According to PET-OMat-S (machine-learned potential), rhombohedral SnGe3O8 (R-3, rhombohedral) has a volume of the conventional unit cell (hexagonal axes) of 347.2 Å³, a number of formula units Z of 3 and a volume per atom of 9.646 Å³.

At the PET-OMat-S (machine-learned potential) level, orthorhombic Ta2V6Pd (Immm, orthorhombic) shows a volume of the unit cell of 264.4 Å³ and a number of formula units Z of 2.